Calculated properties

Ge4S2SeTe (space group Pm)
functional: rev-vdW-DF2
cell volume V: 187.8 Å³
number of atoms in the cell: 8

Sc4Zr2Nb4GeC8 (space group P2/m)
functional: revTPSS
volume of the unit cell (19 atoms): 260.3 Å³

rhombohedral divanadium trioxide
functional: PET-OMat-S (machine-learned potential)
unit-cell volume (hexagonal axes, Z = 6): 321.7 Å³

SrN6 (space group Fddd)
functional: GGA-PBEsol
volume of the conventional unit cell: 820.8 Å³
number of formula units Z: 8

Na2HgGe (space group P6_3/mmc)
functional: r²SCAN+rVV10
unit cell volume: 185.2 Å³
number of atoms in the cell: 8
volume per atom: 23.15 Å³

LaPbBi2 (space group P4/mmm)
functional: r²SCAN
volume of the unit cell (Z = 1): 124.8 Å³

zinc monoselenide (space group R3m)
functional: Stillinger-Weber (force field)
conventional cell volume (hexagonal axes): 819.9 Å³
number of atoms in the cell: 36

HfWTe8 (space group P422)
functional: GGA-PBE
unit-cell volume: 305.9 Å³
number of formula units Z: 1

AuAl (space group P2_1/m)
functional: PET-MAD-S 1.6 (machine-learned potential)
remark: doubtful: it relaxed to a cell whose proportions differ from the given one's by over 8%
volume of the conventional unit cell (8 atoms): 139.5 Å³

TiCuB (space group P-3m1)
functional: r²SCAN+rVV10
unit cell volume: 68.64 Å³
number of atoms in the cell: 6

InCu3O2 (space group R-3m)
functional: GGA-PBE
unit cell volume (hexagonal axes): 298.8 Å³
number of atoms in the cell: 18

wolframite-type MnMoO4 (space group P2/c)
functional: HSE06
unit cell volume (12 atoms): 137.4 Å³

CuAu-I ordered InGaAs2 (space group P-4m2)
functional: PBE+D3(BJ)
volume of the unit cell: 104.6 Å³
number of formula units Z: 1

Te (space group C2)
functional: r²SCAN+D3(BJ)
unit-cell volume: 205.1 Å³
number of atoms in the cell: 6

Hf2Ti2C3 (space group I4/mmm)
functional: SevenNet-0 (machine-learned potential)
unit-cell volume: 182.3 Å³
number of formula units Z: 2

KNaSi4O9 (space group R3)
functional: r²SCAN
cell volume (hexagonal axes, 135 atoms): 2052 Å³
volume per atom: 15.20 Å³

Ti2Nb2C3 (space group R-3m)
functional: GGA-PBEsol
conventional cell volume (hexagonal axes): 247.4 Å³
number of atoms in the cell: 21

Mg11Al6Ti6O32 (space group R-3m)
functional: r²SCANh
unit cell volume (hexagonal axes, Z = 3): 1693 Å³

chalcopyrite zinc silicon diphosphide (space group I-42d)
functional: r²SCAN
unit cell volume: 302.6 Å³
number of formula units Z: 4

Mg4TiIn (space group Amm2)
functional: GGA-PBEsol
cell volume: 254.3 Å³
number of atoms in the cell: 12
volume per atom: 21.19 Å³

nickelous oxide (space group R-3m)
functional: GGA-PBEsol
unit cell volume (hexagonal axes): 52.45 Å³
number of atoms in the cell: 6

CaRh2Al2 (space group P-3m1)
functional: GGA-PBE
unit cell volume: 99.75 Å³
number of atoms in the cell: 5

Ir2AlInO8 (space group P-1)
functional: r²SCAN
cell volume: 130.1 Å³
number of formula units Z: 1

KHg2InSe4 (space group I222)
functional: r²SCAN+rVV10
cell volume (16 atoms): 481.0 Å³
volume per atom: 30.06 Å³